Calculations on substitutional zinc on the nickel site (ZnNi) in bismuth nickel fluoride BiNiF₆ (R3̄) (substitution level 1/4) with DFT-LDA (remark: doubtful: it includes the strain energy of another functional's geometry) yield a substitution energy of -2.24 eV. Calculations on substitutional lead on the antimony site (PbSb) in zirconium aluminum antimonide Zr₅Al₂Sb (Fmmm) (substitution level 1/4) with DFT-LDA (remark: doubtful: it includes the strain energy of another functional's geometry) yield a substitution energy of 1.40 eV. Calculations on Ta substituting for Ti in Ti3Pd (Pm-3n) (1 in 24) with r2SCAN meta-GGA yield a substitution energy of 0.13 eV. Calculations on Zr substituting for Se in SrSeO3 (Pnma) (1 in 8) with WC (remark: doubtful: it includes the strain energy of another functional's geometry) yield a substitution energy of -6.30 eV. Calculations on substitutional lutetium on the calcium site (LuCa) in calcium tungsten oxide CaWO₄ (C2/c) (substitution level 1/4) with optB88-vdW (remark: doubtful: it includes the strain energy of another functional's geometry) yield a substitution energy of 0.48 eV. With rVV10, we obtain for Sc substituting for Hf (next to 3 Se and 3 Te) in Hf3TiSe4Te4 (P3m1) (1 in 9) a substitution energy of -0.61 eV. With DFT (PBEsol), we obtain for substitutional tin on the phosphorus site (SnP) (next to 1 B) in Ga₂B₃P₅ (Imm2) (substitution level 1/15) a substitution energy of 2.23 eV. With optPBE-vdW, we obtain for substitutional bismuth on the tin site (BiSn) in GeSi₃C₃Sn (Pm) (substitution level 1/4) (remark: doubtful: it includes the strain energy of another functional's geometry) a substitution energy of 1.09 eV. Calculations on substitutional chlorine on the selenium site (ClSe) in titanium selenide Ti₅Se₄ (I4/m) (substitution level 1/12) with MACE-MPA-0 (machine-learned potential) yield a substitution energy of 0.93 eV. Calculations on substitutional strontium on the potassium site (SrK) in intermetallic K₂Pt (Fm3̄m) (substitution level 1/16) with r2SCAN+D3(BJ)+SOC yield a substitution energy of -0.94 eV. With PET-MAD-S 1.6 (machine-learned potential), we obtain for substitutional zinc on the aluminum site (ZnAl) in intermetallic NbNi₂Al (P6₃/mmc) (substitution level 1/8) a substitution energy of 0.88 eV. Calculations on substitutional iodine on the selenium site (ISe) in NiAs-type TiSe (substitution level 1/18) with TM (remark: doubtful: it includes the strain energy of another functional's geometry) yield a substitution energy of 2.20 eV.